First-principles data

Within DFT (r2SCAN), Ca₄MgAl₂ [R-3m, No. 166] is found to have an avg. Bader vol. (Ca) of 17.9 Å^3, an avg. Bader vol. (Mg) of 21.5 Å^3 and an avg. Bader vol. (Al) of 59.9 Å^3.